DFT results

## hexagonal Al9Ni2Ba [P6/mmm]
r²SCAN results
r.m.s. band velocity at the Fermi level: 0.58 ×10⁶ m/s
logarithmic average phonon frequency ω_log: 19 meV
Allen–Dynes root-mean-square phonon frequency ω2: 24 meV
λ⟨ω²⟩: 250 meV²
phonon energy at which the cumulative electron-phonon coupling λ(ω) reaches half its total: 22 meV
phonon cutoff energy: 57 meV

## orthorhombic Sc4YO [Cmcm]
r²SCAN results
r.m.s. band velocity at the Fermi level: 0.22 ×10⁶ m/s
logarithmic average phonon frequency ω_log: 16 meV
Allen–Dynes root-mean-square phonon frequency ω2: 20 meV
λ⟨ω²⟩: 180 meV²
phonon energy at which the cumulative electron-phonon coupling λ(ω) reaches half its total: 17 meV
phonon cutoff energy: 46 meV